First-principles data

At the r2SCAN level, Pb6Sn(CO3)7 [R3] shows a ΔH_f of -1.46 eV atom⁻¹.
At the PBE level, Cs3LuBr6 [R-3c] shows a net magnetization of 0.00 μB per atom.
At the HSE06 level, Na3AgO2 [Ibam] shows a ΔH_f of -1.01 eV atom⁻¹.
At the PBEsol, Reuss's bound at 300 K level, Ti3NbCN3 [R3m] shows a B_R (300 K, PBEsol) of 287 GPa.
At the r²SCAN level, hexagonal 4H-SiC with Al at a doping level of 10^17 cm⁻³ (growth conditions: 1400 °C, anion share 1) (remark: an upper limit) shows a log10(compensating charge concentration [cm^-3]) of 12.
At the PBEsol level, brezinaite (Cr3S4) (remark: not the ground state; doubtful: it includes the strain energy of another functional's geometry) shows a ΔH_f of -0.64 eV atom⁻¹. As measured, Cr3S4 (C2/m) has a formation enthalpy of -599.2 kJ/mol (brezinaite, 298.15 K).
According to r2SCAN, Y2Co2Ni15 [P63/mmc] has a crystal density of 8.36 g/cm3, an energy relative to competing phases of 27 meV per atom, an E_coh of 4.77 eV atom⁻¹ and a density of states at the Fermi energy of 1.03 per eV per atom.
According to PBE, BaGa2SiSe6 [P1] has a net magnetization of 0.00 μB per atom.